Crystal & Symmetry & Theory & Remark & Energy of formation [eV per atom] & experiment \\
\hline
HfTi3SiC2 & Cmcm, orthorhombic & LDA & doubtful: it includes the strain energy of another functional's geometry & -0.8 & - \\
RhCu8 & I4/mmm & r2SCAN & - & 0.0 & - \\
TlScGeBr6 & P312, trigonal & r2SCAN+rVV10 & - & -1.3 & - \\
B1 InAs & - & HSE06 & doubtful: it includes the strain energy of another functional's geometry & -0.1 & InAs (F-43m): formation enthalpy -58.6 kJ/mol (298 K) \\
NiZn2Cu5 & Pmmm & PBEsol & - & -0.1 & - \\
BaFe2Se3 & Pnma, orthorhombic & optB88-vdW & - & -0.9 & - \\
K2MgNp2Se6 & C2/m & r2SCAN+rVV10 & - & -1.6 & - \\
Sc6WO12 & R-3, rhombohedral & PBEsol & - & -3.4 & formation enthalpy -6577.2 kJ/mol \\